crystal, symmetry, case, theory, remark, result
Zr5ZnAs3, P63/mcm, -, r2SCAN meta-GGA, -, real permittivity ε′ at 633 nm -1.3; imaginary relative permittivity (2nk) at 633 nm 23
YIrSn2, Cmcm, 119Sn Mössbauer spectrum, r2SCAN meta-GGA, -, isomer shift at Sn nuclei (CaSnO3 or SnO2 standard) 1.72 mm/s; quadrupolar splitting for Sn -1.14 mm/s; main component Vzz of the EFG tensor at Sn 13.3 ×10²¹ V/m²; EFG asymmetry (Sn) 0.47
a-Zn29.4In16.5O54.1, -, -, r²SCAN+rVV10, a learned potential made the glass, density ρ 6.134 g/cc; Young's modulus 96.262 GPa; average cation coordination 4.619; average bond distance 2.054 Å; formation energy per atom -1.625 eV atom⁻¹
chalcopyrite BeSiAs2, -, p-type conduction, HSE06 + spin-orbit coupling, -, thermoelectric power (TEP) at 300 K with doping of 1e+18 per cubic centimetre 444 μV/K; thermoelectric power (TEP) at 300 K with doping of 1e+19 per cubic centimetre 253 μV/K; thermoelectric power (TEP) at 300 K with doping of 1e+20 per cubic centimetre 106 μV/K; thermoelectric power (TEP) at 300 K with doping of 1e+21 per cubic centimetre 37 μV/K
KAu2, "Imma, orthorhombic", -, r2SCAN meta-GGA, -, average DOS within approximately ±0.2 eV of the Fermi level 0.201 states/eV per atom
InMnVH6, P312, -, DFT (PBEsol), -, elastic stiffness constant C13 27.50 GPa; elastic stiffness constant C33 70.65 GPa; elastic stiffness constant C44 13.07 GPa; maximum site-projected spin moment 0.812 μ_B; polycrystalline Poisson's ratio ν (Hill average) 0.375; longitudinal acoustic velocity (polycrystalline average) 3.958 km/s
Eu2IBr3, P63mc, 151Eu Mössbauer spectrum, r²SCAN+rVV10, -, mean IS (vs. EuF3) -13.6 mm/s
TaVPt6, "Cmmm, orthorhombic", +1.6% (001) biaxial strain, DFT (PBEsol), -, lowest zone-center optical phonon frequency (negative if imaginary) 52.61 cm⁻¹
BiF4, "I4_1/amd, tetragonal", -, r2SCAN meta-GGA, -, volume-normalised absorption cross-section of a small spherical particle in water over 400–700 nm 3.0 μm²/μm³; volume-normalised absorption cross-section of a small spherical particle in water over 700–1350 nm 19 μm²/μm³
ordered PtZn2Ga0.5Al0.5, "P-6m2, hexagonal", -, r2SCAN meta-GGA, -, "lightness (L*) 75; a* value 3; colour coordinate b* -2; CIE 1976 a,b chroma 4"
film of Zr3O(0001) on AlGaN2(100) [wurtzite (11-20)], -, -, r²SCAN+rVV10, -, smallest cross-interface atomic separation 2.25 Å; interfacial dipole 0.122 eV
Mg6PtAg3, "P2_1/m, monoclinic", -, r2SCAN meta-GGA, -, mean Bader effective charge QB of Mg 1.50 e; mean Bader effective charge QB of Pt -3.40 e; mean Bader effective charge QB of Ag -1.88 e